DFT results

2H-copper aluminum oxide [P6_3/mmc, #194]
functional: an optimally tuned hybrid with spin-orbit coupling
theoretical band gap: 4.06 eV

Sr4BaO5 [I4/mmm]
functional: DFT (r2SCAN)
lattice constant a: 3.713 Å
lattice constant c: 26.23 Å
density: 5.216 g/cm³
mean distance to the nearest neighbour: 2.551 Å

Hg2Mo2O7 [P-1, #2], for T = 300 K
functional: DFT (r2SCAN)
median free path (heat carriers): 10 nm
median speed (heat carriers): 1.9 km/s
median lifetime (heat carriers): 7.2 ps

LaPt3Au2 [P6/mmm]
functional: DFT (r2SCAN)
elastic constant (C11): 249 GPa
elastic constant (C12): 121 GPa
elastic constant (C13): 111 GPa
elastic constant (C33): 309 GPa
elastic constant (C44): 44.4 GPa

Pd3Te2(010)/CaO(100)
functional: r2SCAN+rVV10
remark: this method failed a lab check: work of separation
work of separation: 1.01 J/m²

Mg8Se7S [F-43m]
functional: DFT (r2SCAN)
density: 3.13 g/cm³
energy above competing phases: 12 meV/atom
cohesive energy: 3.63 eV/atom

Y2ZnSn(010) surface [P2_1/m, #11], film thickness 8.4 Å
functional: hybrid DFT (HSE06)
density of states within about 0.2 eV of the Fermi level: 0.695 states/eV per atom

AlAs0.75Sb0.25/In0.3125Al0.6875As on In0.3125Al0.6875As(001)
functional: HSE06 + spin-orbit coupling
electron barrier from the first layer into the second: 0.107 eV
hole barrier from the first layer into the second: 0.164 eV
theoretical first layer's gap: 1.61 eV
theoretical second layer's gap: 1.88 eV

Zr12InAl3 [P4/mmm]
functional: DFT (r2SCAN)
plasma energy: 3.4 eV
root mean square Fermi speed: 0.38 ×10⁶ m/s
states of both spins at Fermi level: 0.68 per eV per atom
electron phonon coupling lambda: 0.45
transport electron phonon coupling: 0.45
phonon energy below which half of the transport coupling lies: 16 meV

Zr5TaGe4 [P4/m, #83], +2% biaxial strain in (001), no Poisson relaxation
functional: DFT (r2SCAN)
remark: doubtful: the k-mesh, or the interpolation on it, may be too coarse
density of states within about 0.2 eV of the Fermi level: 0.656 states/eV per atom

Ir3Bi2S2 [C2/m, #12]
functional: DFT (r2SCAN)
unscreened plasma energy of free electrons: 2.65 eV
least unscreened plasma energy over polarisations: 2.36 eV
lowest plasmon: 20.31 eV
sunlight absorbed by an opaque piece: 53 %
daylight through a 10 nm film: 27 %
width of hyperbolic range: 0.00 eV

MnIrBr6 [P-31m]
functional: r2SCAN+U+rVV10
field gradient's asymmetry (Mn): 0.00
field gradient Vzz (Br): 37.7 ×10²¹ V/m²
field gradient's asymmetry (Br): 0.81

mercury(II) molybdate [C2/c, #15]
functional: AFQMC on cohesion (with the RPA's size correction)
cohesive energy by AFQMC: 4.51 eV per atom
share of the cohesive energy that comes from correlation: 63.6 %

Pa2GeAs3 [P-4m2, #115]
functional: DFT (r2SCAN)
mean interband ε2 from 800 to 2500 nm: 17

BaNi3Si2 [C2/m, #12]
functional: DFT (r2SCAN)
absorption of a small sphere in water (400 to 700 nm): 26 μm²/μm³
absorption of a small sphere in water (700 to 1350 nm): 6.2 μm²/μm³

La2CoHfO6 [P2_1/c, #14]
functional: r2SCAN+U
mean Bader basin volume (La): 17.9 Å³
mean Bader basin volume (Co): 9.2 Å³
mean Bader basin volume (Hf): 9.6 Å³
mean Bader basin volume (O): 13.0 Å³